We ran r2SCAN on DyMnGe (space group Pnma, No. 62) and found that its permittivity at 633 nm (ε1) is 4.9 and its permittivity at 633 nm (ε2) is 14.